Calculated properties

When Zr4Pt2N (space group Fd-3m) is calculated with r2SCAN, the root-mean-square Fermi velocity is 2.10 10⁵ m/s, the plasma frequency along a is 1.03 eV, the plasma frequency along b is 1.03 eV and the plasma frequency along c is 1.03 eV. When Al7Ta4Ti2 (space group #166) is calculated with r2SCAN, the root-mean-square Fermi velocity is 2.95 10⁵ m/s, the plasma frequency along a is 3.06 eV, the plasma frequency along b is 3.06 eV and the plasma frequency along c is 2.70 eV.